Calculated properties

diamond-cubic Ge, Pt hopping between interstitial positions, neutral charge state
functional: HSE06 hybrid DFT
activation energy for 3D migration: 0.44 eV

Ge4SeS3 (space group P-1, triclinic), Ge diffusion via vacancies, ion charge: 2, path: the easiest
functional: r²SCAN+rVV10 on a learned potential's paths
diffusion energy barrier: 0.77 eV

cuprite Cu2O, Ru hopping between interstitial positions, 1+ charge state, unpaired electrons: 3
functional: r2SCAN meta-GGA
remark: The search reached its limit of time before it had tried every likely hop, so a lower path is likelier than usual; The lowest form's or the saddle's largest moves, in the smaller cell and then in HSE06, add up to over 0.8 Å, so HSE06's value is less sure
migration barrier for 3D diffusion: 0.72 eV

pyrite-type NiS2 (space group Pa-3, cubic), S diffusion via vacancies, path: the easiest
functional: r²SCAN on a learned potential's paths
diffusion energy barrier: 1.91 eV

rock-salt KBr, Br diffusion via vacancies, 1+ charge state
functional: RPA+ on r²SCAN's orbitals
migration barrier for the shortest hop (4.67 Å): 0.73 eV

Sr3SmRhO6 (space group R-3c, rhombohedral), Sr hopping between interstitial positions, ion charge: 2, path: the easiest
functional: HSE06 on a learned potential's paths
diffusion energy barrier: 0.29 eV

zircon-type ZrSiO4, Pd hopping between interstitial positions, 2+ charge state
functional: HSE06 hybrid DFT
migration barrier height along [0 0 1]: 0.92 eV

InGaAs2 (space group P-4m2), Sn migration by the interstitial mechanism, ordered zinc-blende, charge +2
functional: HSE06 hybrid DFT
remark: In r2SCAN a form with the displaced host atom further from the guest, or the host further rearranged, lies up to 0.1 eV below the lowest compact form
migration barrier within the (0 0 1) plane: 0.94 eV

LuAuAl (space group P-62m, hexagonal), Au diffusion via vacancies, path: the easiest
functional: r²SCAN on a learned potential's paths
diffusion energy barrier: 2.85 eV

zinc-blende CdTe, P hopping between interstitial positions, 1+ charge state
functional: RPA+ on HSE06's orbitals
remark: At the highest saddle the closed shell isn't the lowest electronic state; this method missed its lab check
activation energy for 3D migration: 0.70 eV

InP, Be migration by the interstitial mechanism, zinc-blende, charge +2
functional: r2SCAN meta-GGA
activation energy for 3D migration: 1.05 eV

zinc-blende GaP, Br hopping between interstitial positions, 1- charge state
functional: RPA+ on HSE06's orbitals
remark: The lowest form's or the saddle's largest moves, in the smaller cell and then in HSE06, add up to over 0.8 Å, so HSE06's value is less sure; In earlier runs, with structures that HSE06 relaxed itself, its barrier was 1.02 eV, so r2SCAN's may not suit this or the later methods; not checked against measurements
activation energy for 3D migration: 1.18 eV

diamond-cubic C, As hopping between interstitial positions, 1+ charge state, unpaired electrons: 2
functional: RPA+ on r²SCAN's orbitals
remark: If the spin changes on the way, to 0 unpaired electrons, the barrier in r2SCAN could be as low as 7.98 eV; If the spin changes on the way, to 0 unpaired electrons, the barrier in HSE06 could be as low as 7.86 eV; The program warned of lost_moment
activation energy for 3D migration: 8.19 eV

bulk 2H-WSe2, Se-vacancy-assisted migration of Se-site O, neutral charge state
functional: r2SCAN meta-GGA
migration barrier within the (0 0 1) plane: 3.49 eV
peak energy of the highest guest-atom jump: 3.49 eV

WS2, Au migration by the interstitial mechanism, bulk 2H, charge +1
functional: CCSD(T) embedded in RPA+
remark: r2SCAN's barrier changed by -0.10 eV from the smaller supercell to the larger, so it may not be converged in the cell's size; The program warned of gap_may_close; The program warned of embedding_orbital_count_uncertain and gap_may_close; this method missed its lab check
migration energy within the (0 0 1) plane: 0.35 eV

diamond-cubic Si, N hopping between interstitial positions, 1- charge state
functional: r2SCAN meta-GGA
activation energy for 3D migration: 0.46 eV